Calculated properties

Calculations on ScCuRbBr6 [P1, No. 1] with r2SCAN+U+rVV10 yield an energy above the ground-state hull of 51 meV atom⁻¹ and a density ρ of 3.95 g/cm3.
Calculations on ZnPt6Rh [P4/mmm, No. 123] with r2SCAN yield a ρλ product along the least favorable axis of 9.48 ×10⁻¹⁶ Ω m² and a spin polarisation of the current of 17 %.
Calculations on FeCaSrRaO6 [F-43m, No. 216] with r2SCAN+rVV10 yield an E_form of -2.40 eV per atom.
Calculations on Eu3B2S6 [C2/c, No. 15] with r2SCAN yield an electron effective mass me* at 17° to [101] of 0.37 mₑ, an electron effective mass me* at 7° to [10−1] of 0.82 mₑ and an electron effective mass along b of 0.87 mₑ.
Calculations on n-type conduction in anhydrite (calcium sulphate) with HSE06+SOC yield a Seebeck coefficient (1e+18 cm⁻³ doping, 900 K) of -553 μV K⁻¹, a Seebeck coefficient (1e+19 cm⁻³ doping, 900 K) of -356 μV K⁻¹ and a Seebeck coefficient (1e+20 cm⁻³ doping, 900 K) of -172 μV K⁻¹.
With r2SCAN+rVV10, we obtain for SrPtGe2Si [I4mm] a mean atomic volume of 19.7 Å³/atom.
With r2SCAN, we obtain for Ba3Fe2RhO9 [P-3m1] a mean-field ordering temperature of 925 K and a Weiss constant θ of -744 K.
With PBEsol, we obtain for NaAuZn2Sn [I4mm] a lowest zone-centre optic mode frequency (negative when imaginary) of 64.85 1/cm.
With r2SCAN+SOC, we obtain for n-type conduction in Cu3AsSe2S2 [C2, No. 5] (remark: The undoped crystal's own electrons and holes change the coefficient by 10 μV/K or more up to 10²⁰ per cm³ at 300 K, up to 10²¹ at 600 K and up to 10²¹ at 900 K, and the second set's often at heavier doping and lower temperature too. Those values, of which some even have their sign reversed, hang on the overlap, and on giving electrons and holes the same relaxation time. r2SCAN can close a real gap. HSE06 gives these bands a gap of 0.21 eV) a max. power factor/τ (T = 300 K) of 2.1 ×10¹⁰ W/(m K² s), a max. power factor/τ (T = 600 K) of 4.3 ×10¹⁰ W/(m K² s) and a max. power factor/τ (T = 900 K) of 2.2 ×10¹⁰ W/(m K² s).
With r2SCAN and r2SCAN+rVV10, we obtain for ZnInGaSe4 [I-4] a largest linear electro-optic coefficient of 4.18 pm/V, a maximum n³r of 76.3 pm/V and a largest n³r divided by the dielectric constant along the field of 7.46 pm/V.
Calculations on Al2Ga2Ca [P4/nmm, No. 129] with r2SCAN yield a real part of the dielectric constant at a wavelength of 633 nm of 12 and an ε2 at 633 nm of 31.
With r2SCAN, we obtain for Sn2Pd7Zr [I4/mmm, No. 139] a density of states at the Fermi level of 0.30 per eV per atom.
With r2SCAN, we obtain for Al2AgMgBa [Imm2, No. 44] a total magnetic moment per atom of 0.06 Bohr magnetons per atom.
Calculations on In2Ir3FeSrGe4 [Cm, No. 8] with r2SCAN yield a calculated band gap Eg of 0.21 eV.
Calculations on SnInY4C2 [P-6m2, No. 187] with r2SCAN yield a first-neighbor distance r(Y–C) of 2.48 Å, a first-neighbor distance r(Y–Sn) of 3.35 Å and a first-neighbor distance r(Y–In) of 3.41 Å.
With r2SCAN+U shifted to the HSE06 gap, we obtain for VZnLa2O6 [P21/c, No. 14] a refractive index n at 7° from [010] (λ = 589 nm) of 2.19, a refractive index at 589 nm for light polarized at 13° to a of 2.20 and a refractive index (589 nm, 24° from c) of 2.30.